Computed values

orthorhombic Ni1 Pt2 V1 (Pmmn); DFT-r2SCAN; volume-normalised absorption cross-section of a small spherical particle in water over 400–700 nm 7.3 μm²/μm³; volume-normalised absorption cross-section of a small spherical particle in water over 700–1350 nm 2.2 μm²/μm³